Computed values

Calculations on Zn₂PtNi (P4/mmm) with r²SCAN yield an average volume of nickel atoms by Bader partitioning of 11.9 Å^3, an average volume of platinum atoms by Bader partitioning of 18.6 Å^3 and an average volume of zinc atoms by Bader partitioning of 10.7 Å^3.
With r²SCAN+rVV10, we obtain for Fm-3m Au(100) on P-3m1 La2O2S(0001) (remark: this method failed a lab check: work of separation) a separation work of 0.910 J m-2.
With r²SCAN, we obtain for AgGeIrO₆ (C2/c) a first-neighbor distance r(Ge–O) of 1.87 angstrom, a first-neighbor distance r(Ir–O) of 1.91 angstrom and a first-neighbor distance r(Ag–O) of 2.19 angstrom.
With r²SCAN, we obtain for HfNpLiS₄ (Imma) a first-neighbor distance r(Li–S) of 2.44 angstrom, a first-neighbor distance r(Hf–S) of 2.54 angstrom and a first-neighbor distance r(Np–S) of 2.77 angstrom.
Calculations on ScInSnI6 (P312) with r²SCAN+rVV10 yield a formation energy relative to the convex hull of 40 meV/atom, a cohesive energy E_c of 3.01 eV/atom, a ρ of 4.61 g cm⁻³ and a formation energy per atom including spin-orbit coupling of -0.870 eV/atom.
Calculations on V₂LuYO₈ (I4̄) with HSE06 yield a lowest Γ-point phonon frequency excluding acoustic modes (imaginary reported as negative) of 125.4 1/cm.
With SevenNet-l3i5+D3(BJ) (machine-learned potential), we obtain for C16H22Br6F2As2Sn (P-1) a modulus of rigidity (Hill average) of 3.63 GPa, an aggregate Young's modulus Y (VRH) of 9.54 GPa and a polycrystalline Poisson's ratio ν (Hill average) of 0.314.
Calculations on free holes in CsCl-type ZnZr with r²SCAN+SOC (remark: The undoped crystal's own electrons and holes change the coefficient by 10 μV/K or more up to 10²¹ per cm³ at 300 K, up to 10²¹ at 600 K and up to 10²¹ at 900 K, and the second set's often at heavier doping and lower temperature too. Those values hang on the overlap, and on giving electrons and holes the same relaxation time. HSE06 gives these bands no gap) yield a S (900 K, doping 1e+18 cm⁻³) of 5 uV/K, a S (900 K, doping 1e+19 cm⁻³) of 5 uV/K, a S (900 K, doping 1e+20 cm⁻³) of 10 uV/K and a S (900 K, doping 1e+21 cm⁻³) of 44 uV/K.